Simulation summary

Cu$_{2}$GaAlSe$_{4}$ (space group I$\bar{4}$) by strained cells' levels (r²SCAN, without spin-orbit coupling) -> valence-band deformation potential 1.4 eV